[MACE-MPA-0 (machine-learned potential)] Ti-Ta-Ru-Al compound Ti2Ta2Ru5Al (Amm2): volume of the unit cell = 297.6 Å³, number of atoms in the cell = 20
[PBE] tantalum titanium oxide TaTiO4 (Cmmm): volume of the unit cell = 137.5 Å³, number of formula units Z = 2, volume per atom = 11.46 Å³
[PBEsol] cubic Laves phase HfCo2: volume of the unit cell = 310.3 Å³, number of formula units Z = 8
[r²SCAN] W-Al compound WAl4 (I4/m): volume of the unit cell (Z = 2) = 151.0 Å³, volume per atom = 15.10 Å³
[r2SCAN+rVV10] Rb2ThBr6 (I4/m): volume of the unit cell = 660.2 Å³, number of formula units Z = 2
[r2SCAN+rVV10] C15H13F (Cc): volume of the unit cell = 1059 Å³, number of formula units Z = 4
[MACE-MPA-0 (machine-learned potential)] tantalum niobium phosphide TaNb2P3 (Fdd2): volume of the unit cell (Z = 8) = 744.8 Å³
[r2SCAN+U] nickel manganese fluoride NiMn2F6 (C2/m): volume of the unit cell = 208.3 Å³, number of atoms in the cell = 18
[r²SCAN] Zn6NPBi2 (Fm-3m): volume of the unit cell (Z = 4) = 729.5 Å³, volume per atom = 18.24 Å³
[EAM (force field)] Ni-Ti compound NiTi (P21/m) (remark: doubtful: it relaxed to a cell whose proportions differ from the given one's by over 8%): volume of the unit cell = 56.93 Å³, number of atoms in the cell = 4, volume per atom = 14.23 Å³
[PET-OMAD-S (machine-learned potential)] yttrium gallium nitride Y2GaN3 (P-3m1): volume of the unit cell (Z = 1) = 75.65 Å³
[PBEsol] scandium hafnium nitride Sc5HfN4 (C2/m): volume of the unit cell = 273.4 Å³, number of formula units Z = 2, volume per atom = 13.67 Å³